DFT results

C19H14O2 (space group P-1) was studied in r2SCAN+rVV10, where its electron effective mass equals 2.10 m_e.
Cd2Hg3S6Zn (space group P3m1) was studied in TASK, where its electron effective mass equals 0.15 m_e.
BiO6PuSr (space group P-31c) was studied in r2SCAN meta-GGA, where its electron effective mass equals 22.00 m_e.
olivine Fe2GeS4 was studied in r2SCAN meta-GGA, where its electron effective mass equals 1.10 m_e.
Within r2SCAN+U, kanonaite (AlMnO5Si) is found to have an electron effective mass of 3.90 m_e.
Within mBEEF, GeO4Sn (space group Cmmm) (+2.4% biaxial strain in the (100) plane, other dimensions held) is found to have an electron effective mass of 0.18 m_e.
BiAsSe3 (space group R3m) was studied in r2SCAN+rVV10, where its electron effective mass equals 0.24 m_e.
Within r2SCAN meta-GGA, Ba2Ge7Mg12 (space group P-3) is found to have an electron effective mass of 0.55 m_e.
Within DFT-LDA, BaMg3O4 (space group Cmmm) is found to have an electron effective mass of 0.30 m_e.
Within LMBJ, Mg2Se2TeZn (space group Cmc2_1) is found to have an electron effective mass of 0.23 m_e.
Mg3Mo2O11Se (space group P-1) was studied in r2SCAN meta-GGA, where its electron effective mass equals 7.50 m_e.
Within N12-SX, IrPTe (space group P2_1/c) (remark: doubtful) is found to have an electron effective mass of 0.46 m_e.
ClCuGa2Se3 (space group Cm) was studied in r2SCAN+rVV10, where its electron effective mass equals 0.22 m_e.
Ag3BaF6 (space group Cmmm) was studied in r2SCAN meta-GGA, where its electron effective mass equals 23.00 m_e.
Within r2SCAN+U+rVV10, Cl6CrCuK (space group C2) is found to have an electron effective mass of 23.00 m_e.
Cr2FeKO8 (space group C2/m) was studied in r2SCAN+U, where its electron effective mass equals 3.20 m_e.